DFT results

With DFT (r2SCAN), we obtain for zirconium-tantalum-silicon amorphous alloy (70 at.% Zr, 14 at.% Ta and 16 at.% Si) (remark: a learned potential made the glass) a dens. of 7.409 g/cm³, a ⟨CN⟩ of 12.177, a mean bond length of 3.112 Å and a per-atom formation energy of -0.182 eV per atom.
Calculations on CuNi4Se5 (space group Cmc21) with r2SCAN+rVV10 yield a crystallographic density Dx of 6.90 g/cm³, an energy relative to competing phases of 14 meV atom⁻¹, an E_coh of 4.05 eV per atom and a DOS at EF of 0.42 per eV per atom.
Calculations on ZrO2 (space group P42/nmc) with DFT (r2SCAN) yield a crystallographic density Dx of 6.03 g/cm³, an energy relative to competing phases of 27 meV atom⁻¹ and an E_coh of 7.51 eV per atom. As measured, it has a density of 6.1 g/cm³ (tetragonal). As measured, ZrO2 (phase not stated) has a cohesive energy of 7.7 eV per atom (heat of atomization, solid oxide).
Calculations on a-Sn25.2Al9.8O65 with r2SCAN+rVV10 (remark: a learned potential made the glass) yield a mass density ρm of 5.87 g/cm³.
With DFT (r2SCAN), we obtain for Hf2Te (space group P63/mmc) a crystallographic density Dx of 11.41 g/cm³, an energy relative to competing phases of 85 meV atom⁻¹, an E_coh of 5.49 eV per atom and a DOS at EF of 0.35 per eV per atom.
With r2SCAN+rVV10, we obtain for amorphous Zn50Si30W20 oxide (remark: a learned potential made the glass) a mass density ρm of 4.73 g/cm³.
Calculations on Sc4C3 (space group R-3m) with DFT (r2SCAN) yield a crystallographic density Dx of 3.53 g/cm³, an energy relative to competing phases of 124 meV atom⁻¹ and an E_coh of 6.08 eV per atom.
Calculations on ZnBeGe2N4 (space group I-4) with DFT (r2SCAN) yield a crystallographic density Dx of 5.59 g/cm³, an energy relative to competing phases of 38 meV atom⁻¹ and an E_coh of 4.54 eV per atom.
With r2SCAN+rVV10, we obtain for a-Si12.6Hf11.9La10.5O64.9 (remark: a learned potential made the glass) a dens. of 5.992 g/cm³, an elastic modulus of 91.847 GPa, a mean cation coordination number of 5.700, a mean bond length of 2.130 Å and a per-atom formation energy of -3.487 eV per atom.
Calculations on CaSeO4 (space group Pnma) with DFT (r2SCAN) yield a crystallographic density Dx of 3.28 g/cm³, an energy relative to competing phases of 29 meV atom⁻¹ and an E_coh of 4.45 eV per atom. As measured, CaSeO4 (tetragonal, I41/a) has a density of 3.93 g/cm³.
Calculations on NbFeSb (space group F-43m) with r2SCAN+rVV10 yield a crystallographic density Dx of 8.71 g/cm³, an energy relative to competing phases of -23 meV atom⁻¹ and an E_coh of 5.10 eV per atom.
With DFT (r2SCAN), we obtain for ZrGe4O10 (space group P-1) a crystallographic density Dx of 6.00 g/cm³, an energy relative to competing phases of 83 meV atom⁻¹ and an E_coh of 5.44 eV per atom.
With DFT (r2SCAN), we obtain for Ba3Ga4Sn2 (space group C2/m) a crystallographic density Dx of 5.548 g/cm³, a nearest-neighbor distance averaged over all atoms of 2.891 Å, a cell length a of 13.06 Å, a unit-cell edge length b of 4.543 Å, a c of 9.390 Å and a conventional-cell β of 93.83 degrees.
With r2SCAN+rVV10, we obtain for NaSc3S4 (space group R-3m) a crystallographic density Dx of 3.19 g/cm³, an energy relative to competing phases of 7 meV atom⁻¹, an E_coh of 5.35 eV per atom and a DOS at EF of 0.40 per eV per atom.
Calculations on LaAuZnP2 (space group P3m1) with DFT (r2SCAN) yield a crystallographic density Dx of 7.382 g/cm³, a nearest-neighbor distance averaged over all atoms of 2.592 Å, a cell length a of 4.189 Å, a c of 6.857 Å and a mean first-shell distance at the P site of 2.674 Å.
With r2SCAN+rVV10, we obtain for amorphous Ge27Sb25S24Se24 (remark: a learned potential made the glass) a mass density ρm of 4.55 g/cm³.
With r2SCAN+rVV10, we obtain for a-Ta21.4Hf6.5Zr1.8O70.2 (remark: a learned potential made the glass) a dens. of 7.668 g/cm³, an elastic modulus of 99.402 GPa, a mean cation coordination number of 5.831, a mean bond length of 2.007 Å and a per-atom formation energy of -3.187 eV per atom.
With r2SCAN+rVV10, we obtain for HgBe3Te4 (space group I-42m) a crystallographic density Dx of 6.09 g/cm³, an energy relative to competing phases of 30 meV atom⁻¹ and an E_coh of 3.14 eV per atom.
With DFT (r2SCAN), we obtain for Mn4C3N (space group P-43m) a crystallographic density Dx of 5.31 g/cm³, an energy relative to competing phases of 403 meV atom⁻¹, an E_coh of 4.88 eV per atom and a DOS at EF of 0.43 per eV per atom.
With DFT (r2SCAN), we obtain for ferroelectric LiNbO3 (space group R3c) a crystallographic density Dx of 4.64 g/cm³, an energy relative to competing phases of -27 meV atom⁻¹ and an E_coh of 6.10 eV per atom. In experiments on it, the density is 4.7 g/cm³ (single crystal, Li-deficient).
Calculations on cubic Nb3Sn with DFT (r2SCAN) yield a crystallographic density Dx of 8.85 g/cm³, an E_coh of 5.87 eV per atom and a DOS at EF of 1.378 per eV per atom. In experiments on it, the density is 8.95 g/cm³ (Cr3Si type).
With r2SCAN+rVV10, we obtain for NiAs-type MgSe (space group P6_3/mmc) a crystallographic density Dx of 4.21 g/cm³, an energy relative to competing phases of 13 meV atom⁻¹ and an E_coh of 3.72 eV per atom. As measured, MgSe (cubic) has a density of 4.2 g/cm³. As measured, MgSe (phase not stated) has a cohesive energy of 662 kJ/mol (heats of formation).
With DFT (r2SCAN), we obtain for Pd2CuGa (space group P4/mmm) a crystallographic density Dx of 10.45 g/cm³, a nearest-neighbor distance averaged over all atoms of 2.641 Å, a cell length a of 3.981 Å, a c of 3.470 Å and a mean distance d_avg of the 12 nearest atoms from the Pd site of 2.699 Å.
With DFT (r2SCAN), we obtain for ScRh2Sn2 (space group P4/nmm) (nonmagnetic calculation) a crystallographic density Dx of 8.10 g/cm³, an E_coh of 4.78 eV per atom and a DOS at EF of 0.646 per eV per atom.
Calculations on LiNiVO4 (space group Imma) with DFT (r2SCAN) yield a crystallographic density Dx of 4.41 g/cm³, an energy relative to competing phases of -10 meV atom⁻¹ and an E_coh of 5.38 eV per atom. Measurements on LiNiVO4 (spinel, Fd-3m) find a density of 4.328 g/cm³ (X-ray density).
With r2SCAN+rVV10, we obtain for Sr2Cd2SbAsF2 (space group P4mm) a crystallographic density Dx of 5.99 g/cm³, an energy relative to competing phases of 23 meV atom⁻¹ and an E_coh of 3.80 eV per atom.
Calculations on Y2Cu2Se (space group R-3m) with r2SCAN+D4 yield a crystallographic density Dx of 6.11 g/cm³, an energy relative to competing phases of 24 meV atom⁻¹ and a DOS at EF of 0.56 per eV per atom.
With r2SCAN+rVV10, we obtain for chalcopyrite ZnSiAs2 a crystallographic density Dx of 4.75 g/cm³ and an E_coh of 3.42 eV per atom. Experiment gives ZnSiAs2 (I-42d) a density of 4.7 g/cm³ (chalcopyrite).
With DFT (r2SCAN), we obtain for iron-cobalt-boron amorphous alloy (56 at.% Fe, 27 at.% Co and 17 at.% B) (remark: a learned potential made the glass) a mass density ρm of 7.69 g/cm³.
With r2SCAN+rVV10, we obtain for Sn7TeI12 (space group R-3) a crystallographic density Dx of 5.07 g/cm³, an energy relative to competing phases of 19 meV atom⁻¹ and an E_coh of 2.69 eV per atom.
With DFT (r2SCAN), we obtain for ZrTi2Pd5 (space group P4mm) a crystallographic density Dx of 9.261 g/cm³ and a nearest-neighbor distance averaged over all atoms of 2.697 Å.
Calculations on HfTi2W (space group F-43m) with DFT (r2SCAN) yield a crystallographic density Dx of 10.67 g/cm³, an energy relative to competing phases of 165 meV atom⁻¹, an E_coh of 5.83 eV per atom and a DOS at EF of 1.30 per eV per atom.